DFT results

Compound & Space group & Method & Remark & Alloy formation enthalpy from the I41/amd parent compounds ScVO$_4$ and AlVO$_4$ [meV per atom] \\
\hline
ScAlV2O8 & I-4m2 & HSE & doubtful: two programs disagree under PBEsol & 77.62 \\